r2SCAN meta-GGA run on anticotunnite dimagnesium silicide, (0 1 1) slab finished: work function φ = 3.07 eV
r2SCAN meta-GGA run on AuFe2Rh [No. 12] finished: electronic density of states near the Fermi level (within about 0.4 eV) = 0.640 states/eV per atom, electron spin polarization in an energy window around E_F = -59.21 %, maximum spin magnetic moment on a single atom = 3.269 μB
HSE06+SOC run on AsO5P [No. 19], mobile holes (h⁺) (remark: The holes are so heavy that they may hop rather than move in bands, which the calculation assumes) finished: S at carrier concentration 1e+18 cm⁻³ and T = 300 K = 768 uV/K, S at carrier concentration 1e+19 cm⁻³ and T = 300 K = 569 uV/K, S at carrier concentration 1e+20 cm⁻³ and T = 300 K = 371 uV/K, S at carrier concentration 1e+21 cm⁻³ and T = 300 K = 170 uV/K
HSE06 hybrid DFT run on AlO6Sr2Zr [No. 225] (remark: without LO-TO splitting) finished: highest phonon wavenumber at q = 0 (without LO–TO splitting) = 805 cm^-1